Simulation summary

## Ba₄Bi₂S (I4/mmm)
r²SCAN+rVV10 results
volume: 44 Å³ per atom

## tetragonal MnIr (112)/cubic PdSb₂ (110)
r²SCAN+rVV10 results
work of separation: 3.50 J/m²
shortest distance across: 2.64 Å
contact potential: -0.20 eV